DFT results

With DFT (r2SCAN), we obtain for GaCr2V (space group Ama2) (at T = 300 K) (remark: metallic, and in good metals electrons carry most of the heat; the lattice part leaves out scattering by electrons, so may be too high) a lattice thermal conductivity κ_L in the a direction of 19 W m⁻¹ K⁻¹, a LTC along the b-axis of 16 W m⁻¹ K⁻¹ and a phonon thermal conductivity parallel to c of 16 W m⁻¹ K⁻¹.
With r2SCAN+rVV10, we obtain for FeBiBa2S5 (space group Pnma) (at T = 300 K) a lattice thermal conductivity κ_L in the a direction of 1.4 W m⁻¹ K⁻¹, a LTC along the b-axis of 1.8 W m⁻¹ K⁻¹ and a phonon thermal conductivity parallel to c of 1.2 W m⁻¹ K⁻¹.
Calculations on AgRb2Sb (space group Cmcm) (at T = 300 K) with r2SCAN+rVV10 yield a phonon thermal conductivity (κ_ph) of 0.78 W m⁻¹ K⁻¹, a lattice thermal conductivity without isotope scattering of 0.78 W m⁻¹ K⁻¹, a phonon thermal conductivity κ_ph in grains of size 100 nm of 0.64 W m⁻¹ K⁻¹, a phonon thermal diffusivity D_ph of 0.70 mm²/s, a volumetric specific heat at constant volume of 1.11 MJ/(m³ K) and an anharmonic linewidth/frequency (heat-capacity-weighted, %) of 6.2.
Calculations on strontium zinc silicate (Sr2ZnSi2O7) (space group P-421m) (at T = 600 K) with DFT (r2SCAN) yield a phonon thermal conductivity (κ_ph) of 1.4 W m⁻¹ K⁻¹, a lattice thermal conductivity without isotope scattering of 1.4 W m⁻¹ K⁻¹, a phonon thermal conductivity κ_ph in grains of size 100 nm of 1.3 W m⁻¹ K⁻¹, a phonon thermal diffusivity D_ph of 0.54 mm²/s, a volumetric specific heat at constant volume of 2.68 MJ/(m³ K) and an anharmonic linewidth/frequency (heat-capacity-weighted, %) of 6.9.
With DFT (r2SCAN), we obtain for MnMg5Se6 (space group C2/m) (at T = 300 K) a lattice thermal conductivity κ_L in the a direction of 5.0 W m⁻¹ K⁻¹, a LTC along the b-axis of 4.8 W m⁻¹ K⁻¹ and a phonon thermal conductivity parallel to c of 5.0 W m⁻¹ K⁻¹.
With DFT (r2SCAN), we obtain for silver metavanadate (AgVO3) (space group R-3) (at T = 300 K) a lattice thermal conductivity κ_L in the a direction of 2.7 W m⁻¹ K⁻¹, a LTC along the b-axis of 2.7 W m⁻¹ K⁻¹ and a phonon thermal conductivity parallel to c of 1.6 W m⁻¹ K⁻¹.
Calculations on TlSbP2S6 (space group P21) (at T = 300 K) with r2SCAN+rVV10 yield a lattice thermal conductivity κ_L in the a direction of 0.58 W m⁻¹ K⁻¹, a LTC along the b-axis of 0.52 W m⁻¹ K⁻¹ and a phonon thermal conductivity parallel to c of 0.58 W m⁻¹ K⁻¹.
Calculations on RhMnSe2 (space group Pmm2) (at T = 300 K) with r2SCAN+rVV10 (remark: metallic, and in good metals electrons carry most of the heat; the lattice part leaves out scattering by electrons, so may be too high) yield a lattice thermal conductivity κ_L in the a direction of 3.5 W m⁻¹ K⁻¹, a LTC along the b-axis of 2.6 W m⁻¹ K⁻¹ and a phonon thermal conductivity parallel to c of 1.1 W m⁻¹ K⁻¹.
With DFT (r2SCAN), we obtain for IrPdSrO6 (space group P-31c) (at T = 600 K) a phonon thermal conductivity (κ_ph) of 3.1 W m⁻¹ K⁻¹, a lattice thermal conductivity without isotope scattering of 3.1 W m⁻¹ K⁻¹, a phonon thermal conductivity κ_ph in grains of size 100 nm of 2.6 W m⁻¹ K⁻¹, a phonon thermal diffusivity D_ph of 1.1 mm²/s, a volumetric specific heat at constant volume of 2.74 MJ/(m³ K) and an anharmonic linewidth/frequency (heat-capacity-weighted, %) of 2.2.
Calculations on Td-tungsten ditelluride (at T = 300 K) with r2SCAN+rVV10 yield a lattice thermal conductivity κ_L in the a direction of 12 W m⁻¹ K⁻¹, a LTC along the b-axis of 15 W m⁻¹ K⁻¹ and a phonon thermal conductivity parallel to c of 1.2 W m⁻¹ K⁻¹.
With DFT (r2SCAN), we obtain for CuIn2PS2 (space group I-4m2) (at 300 K) a lattice thermal conductivity κ_L in the a direction of 8.8 W m⁻¹ K⁻¹, a LTC along the b-axis of 8.8 W m⁻¹ K⁻¹ and a phonon thermal conductivity parallel to c of 6.6 W m⁻¹ K⁻¹.
With r2SCAN+rVV10, we obtain for 6R-lead iodide (at T = 300 K) a lattice thermal conductivity κ_L in the a direction of 1.0 W m⁻¹ K⁻¹, a LTC along the b-axis of 1.0 W m⁻¹ K⁻¹ and a phonon thermal conductivity parallel to c of 0.50 W m⁻¹ K⁻¹.
Calculations on double perovskite TaInSr2O6 (at T = 300 K) with DFT (r2SCAN) yield a lattice thermal conductivity κ_L in the a direction of 4.0 W m⁻¹ K⁻¹, a LTC along the b-axis of 3.9 W m⁻¹ K⁻¹ and a phonon thermal conductivity parallel to c of 4.2 W m⁻¹ K⁻¹.
Calculations on CoNiCaF6 (space group P42nm) (at T = 300 K) with r2SCAN+U yield a phonon thermal conductivity (κ_ph) of 4.0 W m⁻¹ K⁻¹, a lattice thermal conductivity without isotope scattering of 4.1 W m⁻¹ K⁻¹, a phonon thermal conductivity κ_ph in grains of size 100 nm of 3.4 W m⁻¹ K⁻¹, a phonon thermal diffusivity D_ph of 1.4 mm²/s, a volumetric specific heat at constant volume of 2.79 MJ/(m³ K) and an anharmonic linewidth/frequency (heat-capacity-weighted, %) of 3.5.
With DFT (r2SCAN), we obtain for Zr3O3N2 (space group Cm) (at T = 600 K) a phonon thermal conductivity (κ_ph) of 6.5 W m⁻¹ K⁻¹, a lattice thermal conductivity without isotope scattering of 6.5 W m⁻¹ K⁻¹, a phonon thermal conductivity κ_ph in grains of size 100 nm of 4.5 W m⁻¹ K⁻¹, a phonon thermal diffusivity D_ph of 2.4 mm²/s, a volumetric specific heat at constant volume of 2.67 MJ/(m³ K) and an anharmonic linewidth/frequency (heat-capacity-weighted, %) of 4.0.
With r2SCAN+rVV10, we obtain for USr2Cs3Te6 (space group C2/m) (at T = 300 K) a phonon thermal conductivity (κ_ph) of 1.2 W m⁻¹ K⁻¹, a lattice thermal conductivity without isotope scattering of 1.2 W m⁻¹ K⁻¹, a phonon thermal conductivity κ_ph in grains of size 100 nm of 0.91 W m⁻¹ K⁻¹, a phonon thermal diffusivity D_ph of 1.2 mm²/s, a volumetric specific heat at constant volume of 0.97 MJ/(m³ K) and an anharmonic linewidth/frequency (heat-capacity-weighted, %) of 1.9.